DFT results

Within PBEsol, AlAgSTe (space group I212121) (remark: doubtful) is found to have a mean electronic relative permittivity of 7.710 and a long-wavelength refractive index (mean over directions) of 2.777.
KCs3H4S4 (space group R3m) was studied in PBEsol, where its mean electronic relative permittivity equals 2.971, its long-wavelength refractive index (mean over directions) equals 1.724 and its birefringence (extraordinary less ordinary index) equals -0.091.
Within r2SCAN, Fr2NaGaCl3F3 (space group Fmm2) is found to have a mean electronic relative permittivity of 2.530 and a long-wavelength refractive index (mean over directions) of 1.591.
Within PBEsol, SrBaK2I6 (space group C2/m) is found to have a mean electronic relative permittivity of 3.479 and a long-wavelength refractive index (mean over directions) of 1.865.
Within PBEsol, Ga2In2S2TeSe (space group Pm) (remark: doubtful) is found to have a mean electronic relative permittivity of 12.47 and a long-wavelength refractive index (mean over directions) of 3.531.